Computed values

compound, space group, functional, remark, formation energy per atom [eV per atom], measured
Mn4AlF15, C2/c, r2SCAN+U, -, -3.0, -
Mg2NiAu4, "I4/mmm, No. 139", r²SCAN, -, -0.3, -
Y3Ni5Al19, "Cmcm, No. 63", r²SCAN, -, -0.5, -
YTaN2O, "Pmc21, No. 26", PBEsol, -, -2.0, -
LaHfSbO5, "C2/m, No. 12", r2SCAN+rVV10, -, -3.0, -
V11Co3, "P6/mmm, No. 191", r²SCAN, -, 0.0, -
CuS2C2O6H6, "P-1, No. 2", r²SCAN, doubtful: it includes the strain energy of another functional's geometry, -0.8, -
K2PaUSe4, "P2/m, No. 10", r2SCAN+rVV10, -, -1.6, -
Ti2Nb, "P21/m, No. 11", r²SCAN, -, 0.1, -
barite-type BaMnO4, -, r²SCAN, -, -2.2, "formation enthalpy -1225.9 kJ/mol, or -2.1176 eV/atom (single crystal, 298 K)"
CsCo2Cl6, C2/m, r2SCAN+U+rVV10, -, -1.2, -
CaCu2O2, "I41/amd, No. 141", r²SCAN, -, -1.6, -
C16H19BrFeO3, "P21, No. 4", r2SCAN+rVV10, -, -0.1, -
Sc3Se, "Cmcm, No. 63", r2SCAN+rVV10, -, -0.9, -
Cs2ZrBr5Cl, Cm, r²SCAN, -, -2.1, -
Y3Rh4Ge4, "Immm, No. 71", r²SCAN, -, -1.0, -
Si10C10F, "P-3m1, No. 164", r2SCAN+rVV10, -, -0.5, -
ZrHfN2, Pmma, PBEsol, -, -1.9, -
τ7-Fe2Al3Si3, -, r²SCAN, -, -0.2, -
Zn26AlS27, "F-43m, No. 216", r2SCANh, -, -1.0, -
SrCdO2, R-3m, PBEsol, -, -1.9, -
Zr6AuIn, "Pm-3, No. 200", r²SCAN, -, -0.3, -
UFe2Si2, "I4/mmm, No. 139", LDA, doubtful: it includes the strain energy of another functional's geometry, -0.6, -
NaNiCo2F8, "Cmmm, No. 65", r2SCAN+U, -, -2.4, -